When Ni$_5$Pt$_6$Sb (space group #71) is calculated with DFT (r2SCAN), the d(log moment)/d(log volume) is 1.41 and the K is 199 GPa.

When ZrV$_6$Ga$_6$ (space group #71) is calculated with DFT (r2SCAN), the d(log moment)/d(log volume) is 4.34 and the K is 113 GPa.

We ran DFT (r2SCAN) on EuGe (space group Cmcm) and found that its d(log moment)/d(log volume) is 0.00 and its K is 50.4 GPa.

When Ni$_3$Ir (space group #44) is calculated with DFT (r2SCAN), the d(log moment)/d(log volume) is 1.49 and the K is 246 GPa.

When ZrCo2Al5 (space group I4/mmm) is calculated with DFT (r2SCAN), the d(log moment)/d(log volume) is 7.90 and the K is 132 GPa.

We ran DFT (r2SCAN) on TiV$_2$Pd (space group #131) and found that its d(log moment)/d(log volume) is 5.61 and its K is 148 GPa.

When Y$_2$Ru$_3$Ga$_4$ (space group #69) is calculated with DFT (r2SCAN), the d(log moment)/d(log volume) is 1.64 and the K is 113 GPa.

We ran DFT (r2SCAN) on Heusler Fe$_2$VSn and found that its d(log moment)/d(log volume) is 1.72 and its K is 149 GPa.

We ran DFT (r2SCAN) on Mg2CoN2 (space group C2/m) and found that its d(log moment)/d(log volume) is 0.15 and its K is 92.0 GPa.

When MnPS (space group #31) is calculated with DFT (r2SCAN), the d(log moment)/d(log volume) is 0.78 and the K is 59.8 GPa.

When CaCuPtO$_4$ (space group #15) is calculated with DFT (r2SCAN), the d(log moment)/d(log volume) is 0.09 and the K is 121 GPa.

When NiPt5 (space group C2/m) is calculated with DFT (r2SCAN), the d(log moment)/d(log volume) is 1.18 and the K is 246 GPa.

When ScHfAu (space group P4mm) is calculated with DFT (r2SCAN), the d(log moment)/d(log volume) is -0.01 and the K is 108 GPa.

We ran DFT (r2SCAN) on HfFe6P4 (space group P-6m2) and found that its d(log moment)/d(log volume) is 3.19 and its K is 157 GPa.

We ran DFT (r2SCAN) on Mn$_2$PdPt$_9$ (space group #123) and found that its d(log moment)/d(log volume) is 0.43 and its K is 233 GPa.

We ran r2SCAN+U on Al2V2O7 (space group C2/c) and found that its d(log moment)/d(log volume) is 0.06 and its K is 128 GPa.

We ran DFT (r2SCAN) on BaGaTeO$_6$ (space group #163) and found that its d(log moment)/d(log volume) is 0.09 and its K is 84.3 GPa.

When CoMn$_2$Te$_4$ (space group #12) is calculated with DFT (r2SCAN), the d(log moment)/d(log volume) is 0.53 and the K is 56.7 GPa.

When Nb2Co3Pt4 (space group C2/m) is calculated with DFT (r2SCAN), the d(log moment)/d(log volume) is 0.70 and the K is 230 GPa.

When BaSrMnZn2As2O2 (space group I4mm) is calculated with DFT (r2SCAN), the d(log moment)/d(log volume) is 0.11 and the K is 67.8 GPa.

We ran DFT (r2SCAN) on Ni5ZnSb (space group P4/mmm) and found that its d(log moment)/d(log volume) is 2.68 and its K is 162 GPa.

When V$_5$Cr$_4$Zn (space group #123) is calculated with DFT (r2SCAN), the d(log moment)/d(log volume) is 4.80 and the K is 126 GPa.

When Fe$_2$Pt$_3$Zn (space group #123) is calculated with DFT (r2SCAN), the d(log moment)/d(log volume) is 0.42 and the K is 209 GPa.

When dititanium nitride (space group #166) is calculated with DFT (r2SCAN), the d(log moment)/d(log volume) is 1.10 and the K is 178 GPa.